First-principles data

Q: What does DFT-PBEsol give for Ba2SrCaNb4O12 (space group I4/mmm, tetragonal)?
A: The unit-cell volume is 527.3 Å³ and the number of formula units Z is 2.

Task: estimate the PET-OMat-S (machine-learned potential) result for NiCu2 (space group Cmmm, orthorhombic).
Answer: unit-cell volume (12 atoms) 136.5 Å³

Q: What does rev-vdW-DF2 give for InBNP (space group P3m1, trigonal)?
A: The unit-cell volume is 59.47 Å³ and the number of formula units Z is 1.

Task: estimate the PET-OMAD-S (machine-learned potential) result for W3Ti2 (space group Fmmm, orthorhombic).
Answer: unit-cell volume (20 atoms) 318.5 Å³ and volume per atom 15.93 Å³

Q: What does r²SCAN+SOC give for TaW4N5 (space group Amm2, orthorhombic)?
A: The unit-cell volume (20 atoms) is 205.9 Å³ and the volume per atom is 10.29 Å³.

Task: estimate the DFT (r2SCAN) result for Y2Ge (space group Cmcm, orthorhombic).
Answer: unit-cell volume (96 atoms) 2510 Å³

Task: estimate the hybrid DFT (HSE06) result for Mg2PbSiSb4 (space group I-4, tetragonal).
Answer: unit-cell volume 528.6 Å³ and number of formula units Z 2

Task: estimate the DFT-PBE result for SrPbTiSnS6 (space group F-43m, cubic).
Answer: unit-cell volume (Z = 4) 942.0 Å³

Task: estimate the rev-vdW-DF2 result for MgGeO2 (space group P4/nmm, tetragonal).
Answer: unit-cell volume 107.7 Å³ and number of atoms in the cell 8

Task: estimate the DFT (r2SCAN) result for CsRaOs4P4 (space group P4/mmm, tetragonal).
Answer: unit-cell volume (Z = 1) 218.9 Å³ and volume per atom 21.89 Å³

Task: estimate the DFT-PBEsol result for Mg2YNbO6 (space group R3, rhombohedral).
Answer: unit-cell volume (hexagonal axes, Z = 3) 346.3 Å³

Task: estimate the MEAM (force field) result for α-cobalt metal (space group P63/mmc, hexagonal).
Answer: unit-cell volume (2 atoms) 22.10 Å³ and volume per atom 11.05 Å³

Q: What does DFT (r2SCAN) give for K2TiBr6 (potassium hexabromotitanate(IV)) (space group I4/m, tetragonal)?
A: The unit-cell volume (18 atoms) is 565.8 Å³.

Task: estimate the DFT-PBE result for Sr2NH (space group R-3m).
Answer: unit-cell volume (hexagonal axes) 240.5 Å³, number of atoms in the cell 12 and volume per atom 20.04 Å³

Q: What does DFT-PBEsol give for Ni3Se2 (space group Cmcm)?
A: The unit-cell volume (20 atoms) is 268.2 Å³ and the volume per atom is 13.41 Å³.

Task: estimate the DFT-PBE result for SnGeSi2O8 (space group P2/m, monoclinic).
Answer: unit-cell volume 114.3 Å³ and number of formula units Z 1

Task: estimate the DFT (r2SCAN) result for BaMg2Sn2 (space group P4/nmm, tetragonal).
Answer: unit-cell volume 292.5 Å³, number of formula units Z 2 and volume per atom 29.25 Å³

Q: What does DFT (r2SCAN) give for CsCu2Se2 (space group Pmm2, orthorhombic)?
A: The unit-cell volume is 166.4 Å³ and the number of atoms in the cell is 5.

Q: What does SCAN+rVV10 give for Ca2TaO4 (space group I4/mmm)?
A: The unit-cell volume (14 atoms) is 187.0 Å³.

Task: estimate the MACE-MPA-0 (machine-learned potential) result for SrNi3O4 (space group Cmmm, orthorhombic).
Answer: unit-cell volume (16 atoms) 232.9 Å³ and volume per atom 14.55 Å³

Task: estimate the MACE-MPA-0+D3(BJ) (machine-learned potential) result for CdZnTe2 (space group P-4m2).
Answer: unit-cell volume 126.9 Å³, number of formula units Z 1 and volume per atom 31.73 Å³

Q: What does SCAN give for InIr2O6 (space group Cmmm)?
A: The unit-cell volume (Z = 4) is 409.0 Å³.

Task: estimate the MACE-MPA-0 (machine-learned potential) result for Cd4SnSe5 (space group R-3m, rhombohedral).
Answer: unit-cell volume (hexagonal axes) 733.4 Å³ and number of formula units Z 3

Task: estimate the PET-OMAD-S (machine-learned potential) result for HfWVC3 (space group P3m1).
Answer: unit-cell volume 62.07 Å³ and number of atoms in the cell 6

Task: estimate the DFT-PBEsol result for Y2Hf2O7 (yttrium hafnate) (space group C2/m, monoclinic).
Answer: unit-cell volume 351.1 Å³ and number of atoms in the cell 22

Task: estimate the r²SCAN-L result for Cu2MgSiS4 (space group Pmn21).
Answer: unit-cell volume 298.4 Å³ and number of formula units Z 2

Task: estimate the r²SCAN+D3(BJ)-ATM result for SrPd4In6 (space group I-42m).
Answer: unit-cell volume (Z = 2) 489.4 Å³

Q: What does DFT (r2SCAN) give for KAgZnS2 (space group P3m1, trigonal)?
A: The unit-cell volume (5 atoms) is 113.6 Å³ and the volume per atom is 22.72 Å³.

Q: What does r²SCAN+D4 give for GeH4 (germanium tetrahydride) (space group P21/c, monoclinic)?
A: The unit-cell volume is 266.8 Å³, the number of formula units Z is 4 and the volume per atom is 13.34 Å³.

Q: What does DFT (r2SCAN) give for rock-salt TaC (space group Fm-3m)?
A: The unit-cell volume is 88.88 Å³ and the number of formula units Z is 4.

Task: estimate the r²SCAN+D3(BJ) result for NaCoCl3 (space group Cmc21, orthorhombic).
Answer: unit-cell volume (20 atoms) 476.6 Å³ and volume per atom 23.83 Å³

Task: estimate the DFT-PBEsol result for V2MnMo (space group P4/mmm, tetragonal).
Answer: unit-cell volume 51.18 Å³ and number of formula units Z 1